DFT results

BaPdAuSb2 (P21/m) / r2SCAN+rVV10 / ε′(633 nm): -0.16 / ε2 at 633 nm: 11
La3ScSe4 (Cmmm) / r2SCAN+rVV10 / ε′(633 nm): -1.6 / ε2 at 633 nm: 2.4
BaPd2Al (R-3m) / r2SCAN / ε′(633 nm): -4.1 / ε2 at 633 nm: 8.2
Sr2YPdO6 (Fm-3m) / r2SCAN / ε′(633 nm): 4.4 / ε2 at 633 nm: 0.35
Ti8Sn4ON3 (P-3m1) / r2SCAN / ε′(633 nm): -0.60 / ε2 at 633 nm: 19
Sr5In4Al (P4/mmm) / r2SCAN / ε′(633 nm): -8.0 / ε2 at 633 nm: 10
Pd6Au2Zn (C2/m) / r2SCAN / ε′(633 nm): -11 / ε2 at 633 nm: 19
Ni2Au2In (Imma) / r2SCAN / ε′(633 nm): -4.0 / ε2 at 633 nm: 17